Computed values

1. Be4Sb2SiTe3 (I-4m2): DFT (r2SCAN) magnetic moment per formula unit 0.00 μB
2. ZrTaO3F3 (Pnma): DFT (r2SCAN) magnetic moment 0.00 μB/formula unit
3. CsGaHP3O10 (C2): DFT (r2SCAN) total magnetization 0.00 μB per formula unit
4. SrNdGaO4 (I4mm): BEEF-vdW (remark: 4f moments left out) magnetic moment 0.00 μB per formula unit
5. Al2Ti5N3 (R-3m): DFT (r2SCAN) magnetic moment 0.00 μB per formula unit
6. NbS5 (Cmcm): r2SCAN+rVV10 total spin moment per formula unit 0.00 μB
7. LaZrFe2Ge2C (Cm): DFT (r2SCAN) total magnetization 0.00 μB per formula unit
8. HfSi3 (I4/mmm): DFT (r2SCAN) magnetic moment per formula unit 0.00 μB
9. NaTl2BiCl6 (Fm-3m): r2SCAN+rVV10 net magnetic moment 0.00 μB/formula unit
10. Ca2ZnGa2 (Cmcm): r2SCAN+rVV10 total spin moment 0.00 μB per formula unit
11. Tl2BaPbSe4 (I222): r2SCAN+rVV10 magnetic moment 0.00 μB/formula unit
12. AgRhO3 (P-1): r2SCANh (remark: the magnetic order is undecided) total magnetic moment 0.00 μB/formula unit